Simulation summary

| crystal | symmetry | system | theory | result |
|---|---|---|---|---|
| Ni2RuRh | I-4m2 | - | r²SCAN | unscreened plasma energy of free electrons 5.64 eV; least unscreened plasma energy over polarisations 3.32 eV; lowest plasmon 9.02 eV; plasmonic quality −ε1/ε2 at 633 nm 0.74; sunlight absorbed by an opaque piece 23 %; daylight through a 10 nm film 9 % |
| Zr4Pt2O | I4/mmm | - | r²SCAN | states at Fermi level with spin-orbit coupling 0.36 per eV per atom; cohesive energy with spin-orbit coupling 6.53 eV/atom |
| CaZr2Ni2 | I4/mmm | - | PBEsol | bulk modulus 93 GPa |
| tetragonal silver indium disulfide | - | +2% strain along [100], no Poisson relaxation | r²SCAN | lowest optical phonon at the zone centre (negative if imaginary) 33.79 cm⁻¹ |
| LaYCu2O2S2 | P4mm | holes | r²SCAN + spin-orbit coupling | Seebeck coefficient at 600 K (doping 1e+18 per cm³) 704 μV/K; Seebeck coefficient at 600 K (doping 1e+19 per cm³) 506 μV/K; Seebeck coefficient at 600 K (doping 1e+20 per cm³) 310 μV/K; Seebeck coefficient at 600 K (doping 1e+21 per cm³) 131 μV/K |
| SnNbMoO6 | P4_2nm | - | r²SCAN+U | elastic constant (C11) 259 GPa; elastic constant (C12) 194 GPa; elastic constant (C13) 155 GPa; elastic constant (C33) 427 GPa; elastic constant (C44) 82.8 GPa; elastic constant (C66) 207 GPa |
| C17H15BrO4 | P-1 | - | r²SCAN+rVV10 | distance to the next valence band 0.04 eV |
| CaY2HfO6 | R3 | - | r²SCAN | largest Pockels coefficient 1.63 pm/V; largest n3r 12.4 pm/V; largest n3r over the permittivity along the field 0.86 pm/V |
| BaSrAs | R-3m | - | vdW-DF-cx | net moment 0.00 μB/atom |
| HfZrSn | I4mm | on the lattice of HfNbSn | r²SCAN | resistivity from phonons at 300 K (in the basal plane) 45.60 μΩ cm; resistivity from phonons at 300 K (along c) 22.89 μΩ cm; electron-phonon coupling constant λ 0.204; electrons' mean free path at 300 K 10.81 nm |
| Pt5Co2Sn | I4/mmm | lattice parameters set to Ni5Co2Sn values | r²SCAN | mean distance to the nearest neighbour 2.454 Å; mean distance from the Pt site to its 12 nearest neighbours 2.561 Å |
| Pb2Ag2Bi2Se3S3 | Pm | - | HSE06 | calculated band gap 1.53 eV |